Calculated properties

r²SCAN+rVV10 predicts that Imm2 Cu2SnTe3(010) on Fm-3m Au(100), fit 3 has an ideal work of separation (W$_{sep}$) of 1.06 J m⁻², a shortest interatomic distance across the interface of 2.60 Å and a contact potential difference Φ(Cu$_{2}$SnTe$_{3}$) − Φ(Au) of -0.587 eV.

HSE06+SOC gives CaBi$_{2}$O$_{4}$ (calcium bismuth oxide) (Imma) an intrinsic thermopower at 900 K with a scattering rate proportional to the density of states of -359 uV/K.

r2SCAN meta-GGA predicts that Ba2Zn4GaSn3 (P-4m2) has a Fermi-level DOS including spin-orbit effects of 0.30 per eV per atom.

HSE06 hybrid DFT gives SrRu$_{2}$O$_{6}$ (strontium ruthenium oxide) (P$\bar{3}$1m) (remark: doubtful: it includes the strain energy of another functional's geometry) an E$_{f}$ of -1.3 eV per atom.